DFT results

formula & symmetry & system & functional & result \\
\hline
CsK2PuCl5 & Immm & - & HSE & calculated E_g 0.82 eV \\
NiRhF6 & R-3, no. 148 & - & r2SCAN+U shifted to the HSE06 gap & calculated E_onset − E_g 0.12 eV; photon energy hν at the 10 per micron onset of direct absorption 2.30 eV; α at 589 nm (direct transitions only) 0.00 per μm; ideal solar cell efficiency η (thickness L = 0.5 μm, direct absorption) 9.5 % \\
AgCu2AsTe4 & I-42m & - & r2SCAN+rVV10 & silver phonon band centre 84 1/cm; copper phonon band centre 134 1/cm; arsenic phonon band centre 162 1/cm; tellurium phonon band centre 109 1/cm \\
CuPdO3 & Cmmm, no. 65 & - & HSE & calculated smallest valence-to-conduction band separation at the same k-point 1.41 eV \\
Cs3TlCe2Se6 & C2/m, no. 12 & - & r2SCAN+rVV10 & average net Bader charge per Cs atom 0.77 e; average net Bader charge per Tl atom 0.50 e; average net Bader charge per Ce atom 1.86 e; average net Bader charge per Se atom -1.09 e \\
(210) NbMoAs2 surface & P2_1/m, no. 11 & - & r²SCAN & E_vac − E_F 4.37 eV \\
(10-1) Mg5ZnO6 surface & C2/m, no. 12 & outermost layer Mg5ZnO6, subsurface Mg5ZnO6 & r²SCAN & offset of occupied surface levels above the VB edge 0.12 eV; energy separation of unfilled surface states below the conduction-band bottom 0.76 eV; directionally averaged tensile surface stress 3.6 N/m \\
CuMgP2O7 & P-1, no. 2 & - & r2SCAN+U & enthalpy of formation -2.38 eV atom⁻¹ \\